r2SCAN gives Au<sub>2</sub>Pt in #164 a Re ε<sub>r</sub> at 633 nm wavelength of -12 and an ε″(633 nm) of 16.
r2SCAN predicts that PdNiHf in #38 has a density of states at the Fermi level with spin-orbit coupling of 0.42 per eV per atom.